crystal, space group, theory, remark, result
Sc₆B₈NF, R3m, r²SCAN, -, magnetic moment per formula unit 0.00 μB
Bi₂CuAlS₅, Pnma, r2SCAN+rVV10, -, total spin moment 0.00 μB/formula unit
Co₃Pd₂Pt₃, P3m1, HSE12s, another spin order may be lower, net magnetisation 7.78 μB per formula unit
CrCoSi2, P21, r²SCAN, -, total spin moment per formula unit 0.8 μB